Calculated properties

When monoclinic KCa₂MnCl₈ in P2/m is calculated with r2SCAN+U+rVV10, the magnetic moment is 0.00 Bohr magnetons per atom.

We ran r²SCAN on orthorhombic SrLa₄Al₄TiO₁₅ in Pmma and found that its magnetic moment is 0.00 Bohr magnetons per atom.